Simulation summary

We ran r²SCAN on HfZr14Ta (Amm2) and found that its E_form is 0.08 eV atom⁻¹.